At the r2SCAN meta-GGA level, VCr (Pm3̄m, no. 221) shows a formation enthalpy of 0.03 eV atom⁻¹.
At the r2SCAN+rVV10 level, Sr₂SiP₄ (I4̄2d, no. 122) shows an electron effective mass of 0.89 m₀.